EuZr(AsO₄)₂ [No. 12] | r2SCAN | energy above the ground-state hull 75 meV per atom | cohesive energy (E_coh) 5.37 eV per atom | D(EF) 0.16 per eV per atom | Sommerfeld parameter γ from the bare DOS at EF 4.4 mJ/(mol K²) | mass density 4.85 g/cm3
Ta₅W₄ [No. 139] | r2SCAN | energy above the ground-state hull 8 meV per atom | cohesive energy (E_coh) 8.05 eV per atom | D(EF) 0.78 per eV per atom | Sommerfeld parameter γ from the bare DOS at EF 16.56 mJ/(mol K²) | mass density 17.82 g/cm3 | formation enthalpy with spin-orbit coupling -0.088 eV per atom
BaMg₂Au₂Sn₂ [No. 166] | r2SCAN | energy above the ground-state hull 52 meV per atom | cohesive energy (E_coh) 3.28 eV per atom | D(EF) 0.26 per eV per atom | Sommerfeld parameter γ from the bare DOS at EF 4.27 mJ/(mol K²) | mass density 7.73 g/cm3 | formation enthalpy with spin-orbit coupling -0.605 eV per atom
palladium monogermanide (PdGe) [No. 194] | r2SCAN | energy above the ground-state hull 98 meV per atom | cohesive energy (E_coh) 4.31 eV per atom | D(EF) 0.39 per eV per atom | Sommerfeld parameter γ from the bare DOS at EF 1.84 mJ/(mol K²) | mass density 8.83 g/cm3